HSE06 gives ordered Ac2Se1.5S0.5Te (space group Cm) a calculated band gap of 2.7 eV.
PBEsol+DMFT predicts that a (100)-oriented surface of PdFeP (space group P4/nmm) (7.2 Å thick layer) has a largest lasting moment of a d shell in the paramagnet of 1.709 μB, a largest instantaneous moment of a d shell of 2.273 μB and a mass enhancement of the quasiparticles of 2.870.
PET-OMat-S (machine-learned potential) gives SnCuRh2 (space group P4/mmm) a formation energy of -0.2 eV/atom.
r²SCAN predicts that Au2Sb (space group Cmcm) has a shear modulus of 16.8 GPa, a Young's modulus of 47.9 GPa, a Poisson ratio of 0.42, a density of 13.7 g/cm³, a hydrostatic bulk modulus of 102 GPa and a universal anisotropy index of 3.2.